Computed values

trigonal WHfS2Te2 (P-3m1, trigonal) (at 3 GPa) was studied in mBEEF, where its density of states within about 0.4 eV of the Fermi level equals 0.428 states/eV per atom.
Within PBEsol, monoclinic BaRaPdO3 (C2/c, monoclinic) is found to have a density of states within about 0.4 eV of the Fermi level of 0.213 states/eV per atom, a shear modulus (Hill average) of 43.71 GPa, a Young's modulus (Hill average) of 113.8 GPa, a highest zone-centre vibration of the computed cell of 597.0 cm⁻¹, a Poisson's ratio (Hill average) of 0.302 and a longitudinal speed of sound in a polycrystal of 4.355 km/s.